Calculations on LaBi [Fm3̄m] with r2SCAN yield a theoretical density of 7.82 g/cm3, a signed distance to the hull of all other phases (positive above) of -270 meV/atom, a cohesive energy Ec of 4.42 eV per atom and a Fermi-level density of states of 0.07 per eV per atom.